Simulation summary

At the LDA level, rhombohedral Sn2Pb5S5Se2 (No. 160) shows a cell volume V (hexagonal axes) of 1042 Å³ and a number of formula units Z of 3.
According to GGA-PBEsol, tetragonal Mn5NiN5 (No. 123) has a conventional cell volume of 96.36 Å³ and a number of formula units Z of 1.
At the r2SCAN+rVV10 level, rhombohedral CuPdSiGe3 (No. 160) shows a volume of the unit cell (hexagonal axes) of 302.0 Å³ and a number of formula units Z of 3.
According to vdW-DF-cx, orthorhombic WNb (No. 65) has a volume of the unit cell of 65.96 Å³ and a number of atoms in the cell of 4.
According to r2SCAN+rVV10, orthorhombic Na2KPS4 (No. 31) has a unit cell volume of 383.8 Å³, a number of atoms in the cell of 16 and a volume per atom of 23.99 Å³.
At the SevenNet-l3i5 (machine-learned potential) level, Be2SeTe (I-42d) shows a unit-cell volume of 323.8 Å³, a number of atoms in the cell of 16 and a volume per atom of 20.23 Å³.
At the r²SCAN level, γ′-GaNi3 shows a conventional cell volume of 44.32 Å³ and a number of formula units Z of 1.
At the Stillinger-Weber (force field) level, Zn2SeTe (R3m) shows a unit cell volume (hexagonal axes) of 307.7 Å³, a number of formula units Z of 3 and a volume per atom of 25.64 Å³.
According to MACE-MPA-0 (machine-learned potential), Ga3AlSb3N (Pmm2) has a cell volume (8 atoms) of 190.1 Å³ and a volume per atom of 23.77 Å³.
At the SevenNet-0 (machine-learned potential) level, tetragonal CdZn2Sc3 (No. 123) shows a unit-cell volume (6 atoms) of 120.1 Å³ and a volume per atom of 20.02 Å³.
According to r²SCAN, tetragonal PtMg2Si2 (No. 127) has a volume of the conventional unit cell of 167.5 Å³ and a number of formula units Z of 2.
At the PET-OMat-S (machine-learned potential) level, rhombohedral B2PSb (No. 160) shows a cell volume (hexagonal axes, Z = 3) of 179.8 Å³.